Calculated properties

RhSr2Rb3O6 [C2/m] by DFT (r2SCAN) → ΔHf -1.78 eV per atom
α-ThSi2-type lanthanum disilicide by DFT (r2SCAN) → upshift of the highest-wavenumber Raman line at 1% compressive linear strain 14.2 1/cm